Simulation summary

Task: estimate the DFT-r2SCAN result for O as an interstitial at the interface of NiSi(010) on Si(001) (1.69×10¹⁴ per cm²) (remark: another sort of site lies lower; an idealized interface; this method failed its lab check).
Answer: energy of segregation from the silicon interior to the interface -0.45 eV, dopant energy at the interface relative to that in bulk NiSi -2.88 eV, relative solute energy in bulk NiSi (solute in bulk Si taken as zero) 2.43 eV and n-type SBH modulation by the interfacial dopant, relative to the undoped contact -0.03 eV

Q: What does DFT-r2SCAN give for interstitial hydrogen segregated at the NiSi0.5Ge0.5(010)/Si0.5Ge0.5(001) interface (impurity sheet density 1.62×10¹⁴ cm⁻²) (remark: another sort of site lies lower; a nearly equal site gives another shift; an idealized interface; this method failed its lab check)?
A: The dopant energy at the interface relative to that in bulk Si0.5Ge0.5 is -1.22 eV, the dopant energy at the interface relative to that in bulk NiSi0.5Ge0.5 is -0.47 eV and the dopant energy in bulk NiSi0.5Ge0.5 relative to bulk Si0.5Ge0.5 is -0.74 eV.

Q: What does DFT-HSE06 give for Si→Sb substitution at the ScSi(010)/Si(001) junction interface (impurity sheet density 1.69×10¹⁴ cm⁻²) (remark: a lone dopant may differ; an idealized interface; the same calculation in r2SCAN failed its lab check)?
A: The dopant energy at the interface relative to that in bulk ScSi is -0.44 eV and the relative solute energy in bulk ScSi (solute in bulk Si taken as zero) is -0.80 eV.

Q: What does DFT-r2SCAN give for C_Ge or C_Si at the SiO2/Si0.5Ge0.5(001) interface (impurity sheet density 0.81×10¹⁴ cm⁻²) (remark: an idealized interface; this method failed its lab check)?
A: The dopant energy at the interface relative to that in bulk Si0.5Ge0.5 is -1.10 eV and the dopant-induced potential step at the SiO2/Si0.5Ge0.5 interface (positive when SiO2 bands rise relative to Si0.5Ge0.5) is -0.03 eV.